Computed values

When YCo3P2 (Pmmn) is calculated with r2SCAN meta-GGA, the inverse volume compressibility is 181 GPa.

We ran r2SCAN+rVV10 on triclinic Al2Se3TeZn (No. 1) and found that its inverse volume compressibility is 44.0 GPa.

When monoclinic B4Cr3Mo2 (No. 14) is calculated with r2SCAN meta-GGA, the inverse volume compressibility is 288 GPa.

We ran r2SCAN meta-GGA on tetragonal CuNi2Sc5 (No. 140) and found that its inverse volume compressibility is 75.9 GPa.

We ran r2SCAN meta-GGA on cubic CaO12Ru3Sr4 (No. 229) and found that its inverse volume compressibility is 145 GPa.

We ran r2SCAN meta-GGA on rhombohedral Mg2Ni3Rh (No. 166) and found that its inverse volume compressibility is 142 GPa.

Experimentally, YH3 (P-3c1) has a bulk modulus of 77.5 GPa. When YH3 (P-3c1) is calculated with r2SCAN meta-GGA, the inverse volume compressibility is 81.6 GPa.

When tetragonal AsLaNRh (No. 129) is calculated with r2SCAN meta-GGA, the inverse volume compressibility is 142 GPa.